- (10-12) hexagonal Zr4SiC3 surface (space group #194): DFT (r2SCAN) surface formation energy 2.30 J/m2
- SrAgAl4Si2 (space group R-3m), (10-17) surface: DFT (r2SCAN) surface formation energy 0.99 J/m2
- (100) cubic Fe-Pd compound Fe2Pd surface (space group #227): DFT (r2SCAN) surface formation energy 2.02 J/m2
- CrIr3 (space group Pm-3m), (111) surface, 8.7 Å film: DFT-PBEsol surface formation energy 2.87 J/m2
- orthorhombic Sr2SnO4 (distrontium stannate) (space group #64), (010) slab, terminated by O over Sr: DFT (r2SCAN) surface formation energy 0.82 J/m2
- (001) D023-ZrGa3 surface (space group #139): r²SCAN+rVV10 surface formation energy 1.51 J/m2
- (10-10) hexagonal Ca-V-Ir compound Ca2VIr3 surface (space group #194), film thickness 14.2 Å: PET-OMAD-S (machine-learned potential) surface formation energy 1.52 J/m2
- tetragonal NpAu2Si2 (neptunium gold silicide) (space group #139), (103) slab, terminated by Au over Si: DFT (r2SCAN) surface formation energy 0.94 J/m2
- (010) orthorhombic Zr-Bi compound Zr8Bi surface (space group #63): DFT (r2SCAN) surface formation energy 1.39 J/m2
- Na4Li7Cu3SnTe9 (space group C2221), (111) surface: DFT (r2SCAN) (remark: may be polar) surface formation energy 0.31 J/m2
- (001) rock salt gallium monophosphide surface, film thickness 10.2 Å: DFT-PBEsol surface formation energy 0.48 J/m2; vs experimental value: GaP (zinc-blende, F-43m): surface energy 1.9 J/m² ((110) face)
- (11-20) hexagonal Ti-Zn-Ga compound TiZnGa surface (space group #187), film thickness 12.5 Å: hybrid DFT (HSE06) (remark: doubtful: it includes the strain energy of another functional's geometry) surface formation energy 1.47 J/m2
- HfRh3 (space group Pm-3m), (110) surface: DFT (r2SCAN) surface formation energy 2.51 J/m2
- spiroffite (Mn2Te3O8), (110) slab: DFT (r2SCAN) surface formation energy 0.38 J/m2
- (0001) rhombohedral NaSc(CO3)2 surface (space group #148): DFT (r2SCAN) surface formation energy 0.43 J/m2
- beta-TeI (space group C2/m), (20-1) surface: r²SCAN+rVV10 surface formation energy 0.13 J/m2
- (001) lanthanum iron oxide perovskite surface (space group #62), terminated by 2 O over O: r²SCAN+U surface formation energy 1.27 J/m2
- LiSr6Y2O9 (space group P-31m), (10-11) surface: DFT (r2SCAN) surface formation energy 0.55 J/m2
- (100) tetragonal Zr-Cu-Sn compound Zr3Cu4Sn4 surface (space group #121): DFT (r2SCAN) surface formation energy 1.05 J/m2
- trigonal Li2BaCaP2 (lithium barium calcium phosphide) (space group #164), (11-20) slab, film thickness 4.4 Å: DFT (LDA) (remark: doubtful: it includes the strain energy of another functional's geometry) surface formation energy 0.85 J/m2
- Pd8AuZn2 (space group C2/m), (001) surface, 11.8 Å film: r²SCAN+SOC (remark: doubtful: it includes the strain energy of another functional's geometry) surface formation energy 1.72 J/m2
- (100) monoclinic K2HOBr surface (space group #11), film thickness 6.3 Å: MACE-MPA-0 (machine-learned potential) surface formation energy 0.22 J/m2
- Zn5S3Se2 (space group Imm2), (010) surface, 9.7 Å film: MACE-MPA-0 (machine-learned potential) surface formation energy 0.44 J/m2
- orthorhombic MgZn2N2 (magnesium zinc nitride) (space group #73), (010) slab: DFT (r2SCAN) surface formation energy 1.52 J/m2
- (150) orthorhombic Ta-Mo compound Ta7Mo5 surface (space group #65): DFT (r2SCAN) surface formation energy 3.04 J/m2
- (0001) rhombohedral HgGa4As4Se surface (space group #160): DFT (r2SCAN) (remark: may be polar) surface formation energy 0.67 J/m2
- Ti5Ru10Sn2Si3 (space group C2/m), (42-1) surface: r²SCAN+rVV10 surface formation energy 2.74 J/m2
- (11-1) triclinic Mg16Sn8Ge8SbP31 surface (space group #1): DFT (r2SCAN) surface formation energy 0.78 J/m2
- hexagonal LiSr2CuAs2 (lithium strontium copper arsenide) (space group #187), (10-12) slab: r²SCAN+rVV10 surface formation energy 0.92 J/m2
- (011) monoclinic SrLaNiRuO6 surface (space group #7): DFT (r2SCAN) (remark: may be polar) surface formation energy 1.29 J/m2
- MgZn3Se4 (space group I-42m), (102) surface: r²SCAN+rVV10 surface formation energy 0.56 J/m2
- (001) orthorhombic Y-Co-Al compound YCoAl2 surface (space group #63), film thickness 14.0 Å: DFT-PBEsol surface formation energy 1.76 J/m2